Calculated properties

According to r2SCAN+SOC, free carriers (electrons) in Sr2Ti7O16 in R-3 (remark: The electrons are so heavy that they may hop rather than move in bands, which the calculation assumes) has a peak τ-scaled power factor σS²/τ at 300 K of 19 ×10¹⁰ W/(m K² s).